Calculated properties

PBE+D3(BJ) run on Sn₂S₂SeTe [P3m1] finished: volume of the unit cell = 150.6 Å³, number of atoms in the cell = 6
DFT (r2SCAN) run on RhPuF₆ [R3̄] finished: volume of the unit cell (hexagonal axes) = 362.2 Å³, number of atoms in the cell = 24
DFT (PBEsol) run on TiTaAlC [P6₃mc] finished: volume of the unit cell = 110.8 Å³, number of atoms in the cell = 8
vdW-DF-cx run on TiO₂ [P4₂/nmc] finished: volume of the unit cell (6 atoms) = 58.52 Å³
hybrid DFT (HSE06) run on Cu₂Se [Pn3̄m] finished: volume of the unit cell = 144.2 Å³, number of atoms in the cell = 6, volume per atom = 24.04 Å³
HSE06+D3 run on SiCl4 [C2/c] (remark: doubtful: two programs disagree under rev-vdW-DF2) finished: volume of the unit cell = 625.5 Å³, number of formula units Z = 4
DFT (PBEsol) run on CaPbS₂ [P4/mmm] finished: volume of the unit cell = 97.23 Å³, number of formula units Z = 1
DFT (PBEsol) run on CsKMgSe2 [P-4m2] finished: volume of the unit cell = 167.3 Å³, number of formula units Z = 1
r2SCAN+U run on NiGe2O6 [P42/mnm] finished: volume of the unit cell (Z = 2) = 163.8 Å³
PBE+D3(BJ) run on InSbSeTe₂ [R3m] finished: volume of the unit cell (hexagonal axes) = 436.3 Å³, number of formula units Z = 3, volume per atom = 29.09 Å³
optB88-vdW run on CaAgCl4 [I4/mcm] finished: volume of the unit cell (24 atoms) = 587.8 Å³, volume per atom = 24.49 Å³
DFT (PBEsol) run on Mg₂Cd₃SeTe₄ [R3m] finished: volume of the unit cell (hexagonal axes) = 976.4 Å³, number of formula units Z = 3